DFT results

linear response in r2SCAN predicts that ScZr3 in P63/mmc has a λep (r2SCAN) of 0.44.
linear response in r2SCAN gives Ni3PtSi4 in P21/m a λep (r2SCAN) of 0.29.